Compound  Symmetry  Case  Method  S (900 K, doping 1e+18 cm⁻³) [uV/K]  S (900 K, doping 1e+19 cm⁻³) [uV/K]  S (900 K, doping 1e+20 cm⁻³) [uV/K]  S (900 K, doping 1e+21 cm⁻³) [uV/K]
orthorhombic Ba4AgAuO6 (barium silver gold oxide)  Cmcm  holes in the valence band  r2SCAN with spin–orbit coupling  704  506  310  129